Computed values

1. K2NiF4-type Ba2O4Ru in I4/mmm, no. 139: Meep, on r2SCAN transmission of the wire grid at 248 nm 66 %